{"compound": "wolframite-type InNbO₄", "method": "r²SCANh", "total magnetic moment [μB/formula unit]": 0.00}
{"compound": "Bi₄Ti₃O₁₂", "space_group": "Fmm2, orthorhombic", "method": "r²SCAN+rVV10", "total magnetization [μB per formula unit]": 0.00}
{"compound": "Bi₂FeGaO₆", "space_group": "P1, triclinic", "method": "r²SCAN+U", "total spin moment [μB per formula unit]": 0.00}
{"compound": "NbMo7", "space_group": "P4/mmm", "method": "r²SCAN", "net moment per formula unit [μB]": 0.00}
{"compound": "NiHfO₃", "space_group": "R3c, rhombohedral", "method": "mBJ", "magnetic moment per formula unit [μB]": 0.00}
{"compound": "ScMg₃B₈", "space_group": "P6/mmm, hexagonal", "method": "r²SCAN", "magnetic moment [μB/formula unit]": 0.00}
{"compound": "BaTi₂V₂O₉", "space_group": "Pmmn, orthorhombic", "method": "r²SCAN", "remark": "another spin order may be lower", "magnetic moment per formula unit [μB]": 2.00}
{"compound": "GeSe₂S", "space_group": "P3₂21, trigonal", "method": "r²SCAN", "net magnetic moment [μB per formula unit]": 0.00}
{"compound": "srebrodolskite (Ca₂Fe₂O₅)", "method": "r²SCAN+U", "net moment [μB/formula unit]": 0.00}
{"compound": "Li3TaTe4", "space_group": "P-43m", "method": "r²SCAN", "total spin moment per formula unit [μB]": 0.00}
{"compound": "V₁₂AuGa₃", "space_group": "Pmmm, orthorhombic", "method": "r²SCAN", "magnetic moment per formula unit [μB]": 0.00}
{"compound": "EuCuIn₄", "space_group": "Cmcm, orthorhombic", "method": "r²SCAN", "magnetic moment [μB/formula unit]": 0.00}
{"compound": "MgIn₂SnSb₄", "space_group": "P4̄2m, tetragonal", "method": "r²SCAN+rVV10", "magnetic moment per formula unit [μB]": 0.00}
{"compound": "GdAgSeS", "space_group": "P21", "method": "r²SCAN", "total spin moment [μB/formula unit]": 0.00}
{"compound": "Zn(NO₃)₂", "space_group": "Pa3̄, cubic", "method": "r²SCAN", "total magnetization [μB per formula unit]": 0.00}
{"compound": "Mn3Ni12Ag", "space_group": "P4/mmm", "method": "r²SCAN", "net moment [μB/formula unit]": 18.66}
{"compound": "CaPd3Ti4O12", "space_group": "Im-3", "method": "r²SCAN", "total spin moment [μB/formula unit]": 0.00}
{"compound": "TaBe8Sn7As16", "space_group": "I-4", "method": "r²SCANh", "magnetic moment [μB/formula unit]": 1.00}
{"compound": "Sr3RhO5", "space_group": "Immm", "method": "r²SCAN", "net moment per formula unit [μB]": 0.00}
{"compound": "Gd2Be2O4Te", "space_group": "C222", "method": "GGA-PBE", "total spin moment [μB/formula unit]": 0.00}
{"compound": "LiHCO3", "space_group": "Cc", "method": "HSE", "total magnetic moment per formula unit [μB]": 0.00}
{"compound": "Sc₄ZrO", "space_group": "C2/c, monoclinic", "method": "r²SCAN", "magnetic moment [μB per formula unit]": 0.00}
{"compound": "RbNa₂VCl₆", "space_group": "R3, rhombohedral", "method": "r²SCAN+U+rVV10", "magnetic moment per formula unit [μB]": 2.0}
{"compound": "Zn₃TeSe₂", "space_group": "Cc, monoclinic", "method": "r²SCAN", "magnetic moment [μB per formula unit]": 0.00}
{"compound": "BeP₂O₄F₄", "space_group": "C2, monoclinic", "method": "r²SCAN", "total magnetization [μB per formula unit]": 0.00}
{"compound": "BaAu₂Se₂", "space_group": "C2/c, monoclinic", "method": "r²SCAN+rVV10", "total spin moment [μB/formula unit]": 0.00}
{"compound": "TiS", "space_group": "P6̄m2, hexagonal", "method": "r²SCAN", "net magnetic moment [μB/formula unit]": 0.00}
{"compound": "Fe3Co7", "space_group": "P4/mmm", "method": "r²SCAN", "net moment [μB/formula unit]": 21.67}
{"compound": "VTa₂Se₄", "space_group": "C2/m, monoclinic", "method": "r²SCAN", "remark": "other calculations of this phase find no net moment", "magnetic moment [μB/formula unit]": 2.29}
{"compound": "La₆Ni₄O₁₃", "space_group": "Amm2, orthorhombic", "method": "r²SCAN+U", "total magnetic moment per formula unit [μB]": 0.00}
{"compound": "CaGeSe₂", "space_group": "P2₁/c, monoclinic", "method": "r²SCAN+rVV10", "total magnetic moment per formula unit [μB]": 0.00}
{"compound": "RhAl₃₁Bi₁₆Sb₁₆", "space_group": "C2, monoclinic", "method": "r²SCAN+rVV10", "net moment per formula unit [μB]": 0.00}